First-principles data

## arsenene/MoS2 heterobilayer
r²SCAN+rVV10 results
interlayer adhesion energy: 14.37 meV/Å^2
interlayer distance: 3.535 Å
interface dipole energy: -0.05 eV

## tetragonal cadmium manganese indium sulfide CdMnIn4S8 in No. 81
r²SCAN+rVV10 results
electron effective mass: 0.26 mₑ

## Zr3Co2Cu in P4/mmm, (110) surface, 6.7 Å film
r²SCAN results
density of electronic states g(E) within roughly 0.2 eV on either side of the Fermi level: 0.886 states/eV per atom

## orthorhombic Y2TeSe2 in No. 71, substitutional N on the Te site
r²SCAN+rVV10 with HSE06 band edges results
remark: further charges may be stable
(0/−) level relative to the valence band maximum: 0.31 eV
(0/−) level's depth below the conduction band minimum: 1.82 eV

## hexagonal hafnium monosulfide in No. 194, in the TiS lattice
HSEsol results
remark: without LO-TO splitting
highest optical phonon frequency at Γ: 475 1/cm

## chalcopyrite MgSnSb2, substitutional Al on the Sn site, at the chemical potential limit most favorable to the defect
r²SCAN+rVV10 with HSE06 band edges results
formation energy in the 0 charge state with the Fermi level at the valence band maximum: 0.72 eV
formation energy in the -1 charge state with the Fermi level at the valence band maximum: 0.74 eV

## tetragonal Ca5Pd2Ag intermetallic in No. 140
r²SCAN results
principal EFG component Vzz at the Pd site: -6.53 ×10²¹ V/m²
ηQ(Pd): 0.20
absolute value of the nuclear quadrupole coupling constant of palladium: 104 MHz
highest NQR transition frequency for Pd: 31.0 MHz
principal EFG component Vzz at the Ag site: -4.25 ×10²¹ V/m²
ηQ(Ag): 0.00

## CsLaCdTe3 in Cmcm
r²SCAN+rVV10 results
principal EFG component Vzz at the Cs site: 1.37 ×10²¹ V/m²
ηQ(Cs): 0.62
absolute value of the nuclear quadrupole coupling constant of cesium: 0.114 MHz
highest NQR transition frequency for Cs: 0.023 MHz
principal EFG component Vzz at the La site: 4.36 ×10²¹ V/m²
ηQ(La): 0.18

## AlN(10-10)/HfOs interface
r²SCAN results
γ_int: 2.52 J m⁻²

## orthorhombic HfRhPtAu intermetallic in No. 47
optB86b-vdW results
lowest optical phonon frequency at Γ (imaginary shown as negative): 99.02 1/cm

## KAlGe3O8 in Cm
r²SCAN results
electron effective mass: 0.38 mₑ

## rhombohedral BaSr2LaIn4 intermetallic in No. 166
r²SCAN results
C11: 66.4 GPa
C12: 21.9 GPa
C13: 14.9 GPa
C33: 65.1 GPa
C44: 16.4 GPa
C14: -10.8 GPa

## LaY2ScBi4 in P2/m
r²SCAN+rVV10 results
real part of the dielectric function at 633 nm: 9.1
imaginary relative permittivity (2nk) at 633 nm: 14

## CrSn2F6 in C2/c
r²SCAN + spin-orbit coupling results
orbital magnetic moment of chromium with spins along the b axis: -0.033 μB

## YScO3 in P21/m, on the lattice of LaScO3
TASK results
calculated band gap: 5.67 eV
expt.: YScO3 (phase not stated): band gap = 5.8 eV (film, co-sputtered on Ge)

## rhombohedral magnesium platinum oxide MgPtO3 in No. 161
r²SCAN results
absolute value of the nuclear quadrupole coupling constant of oxygen: 8.88 MHz
highest NQR transition frequency for O: 2.46 MHz

## monoclinic strontium gallium phosphide Sr3Ga2P4 in No. 15, substitutional C on the P site, 8f lattice site located at 0.16, 0.08, 0.58
r²SCAN with HSE06 band edges results
no. of unpaired e⁻ (charge +2): 1
no. of unpaired e⁻ (charge +1): 0.00
no. of unpaired e⁻ (charge 0): 1
no. of unpaired e⁻ (charge -1): 0.00

## eldfellite-type NaV(SO4)2
r²SCAN+U and HSE06 results
wavenumber of the most intense infrared band: 961 1/cm
intensity of the strongest infrared line: 3015 km/mol
total intensity of the IR-active modes: 9652 km/mol
largest ωLO among the polar modes: 1322 1/cm

## Ca2PtO4 in Imma
GGA-PBEsol results
remark: without LO-TO splitting
highest optical phonon frequency at Γ: 626 1/cm

## orthorhombic Rh3Be5 intermetallic in No. 65
r²SCAN results
Rh 4d projected DOS at the Fermi level (states/eV per Rh atom): 0.16

## hexagonal Th5Pb4 intermetallic in No. 193, substitutional Bi on the Pb site (8-fold site), 1 of 16 replaced
HSE results
substitutional energy: -0.64 eV

## orthorhombic Ba2Y(CO3)2F3 in No. 60, at a temperature of 600 K
r²SCAN results
κL: 1.0 W/m-K
lattice thermal conductivity without isotope scattering: 1.0 W/m-K
lattice thermal conductivity κL for 100 nm grains: 0.96 W/m-K
lattice heat diffusivity: 0.40 mm²/s
volumetric heat capacity at constant volume: 2.60 MJ/(m³ K)
heat-capacity-weighted relative anharmonic linewidth (% of phonon frequency): 7.0

## trigonal mercury tin sulfide HgSnS in No. 156
GGA-PBEsol results
remark: doubtful: it relaxed to a cell whose proportions differ from the given one's by over 8%
Voigt–Reuss–Hill shear modulus: 10.78 GPa
Young's modulus (Voigt–Reuss–Hill average): 28.60 GPa
C11: 45.05 GPa
C12: 11.81 GPa
C13: 24.74 GPa
C33: 35.80 GPa

## monoclinic ordered In0.75Ga0.25N in No. 8
r²SCAN results
maximum squared thickness-shear coupling factor: 5.3 %
largest thin-film piezoelectric coefficient e31,f: 0.91 C/m²
largest energy harvesting figure of merit e31,f²/ε: 6.5 GPa

## BaAuZnIn in R3m
LDA results
density of electronic states g(E) within roughly 0.2 eV on either side of the Fermi level: 0.709 states/eV per atom
avg. Fermi velocity vF: 4.133 10⁵ m/s

## monoclinic lithium thallium iridium oxide LiTl2IrO6 in No. 12
r²SCAN results
average volume per atom: 12.0 Å³ per atom

## La2AuInSe5 in Cmc21
r²SCAN+rVV10 shifted to the HSE06 gap results
calculated blueshift of the absorption onset from the bandgap: 0.34 eV
direct absorption onset at α = 10 μm⁻¹: 2.41 eV
direct absorption coefficient at 589 nm: 2.1 per μm
photovoltaic efficiency limit of a 0.5 μm film from direct optical transitions: 23.0 %

## monoclinic Cu2Te2S in No. 12
r²SCAN results
lowest optical phonon frequency at Γ (imaginary shown as negative): 44.19 1/cm

## monoclinic ruthenium germanide RuGe2 in No. 12, at 20 GPa
r²SCAN results
remark: doubtful: the average over energy may be far from the value at the Fermi level itself, and can even change the other way
density of electronic states g(E) within roughly 0.2 eV on either side of the Fermi level: 0.157 states/eV per atom

## triclinic barium calcium copper fluoride BaCa2CuF8 in No. 2
HSE results
maximum magnitude of the atomic-sphere moment μ(Cu): 0.81 μB

## RhSnS in P21/c
r²SCAN results
minimum Rh–S interatomic distance: 2.34 Å
minimum Sn–S interatomic distance: 2.61 Å

## tetragonal PdNiAu6 intermetallic in No. 139
GGA-PBEsol results
density of electronic states g(E) within roughly 0.2 eV on either side of the Fermi level: 0.500 states/eV per atom